First-principles data

Formula, Symmetry, Theory, Result
Ru2InSn, P4/mmm, DFT-HSE06, E_form -0.21 eV/atom
FeCo2Pd6, C2/m, DFT-r2SCAN, Drude plasma energy ħΩ_p 5.09 eV; square root of the mean-square Fermi velocity 4.71 ×10⁵ m/s; ρ0 × λ 12.3 ×10⁻¹⁶ Ω m²; minimum unscreened plasma frequency 4.98 eV; maximum Drude plasma frequency 5.17 eV; ρ × λ (best axis) 11.4 ×10⁻¹⁶ Ω m²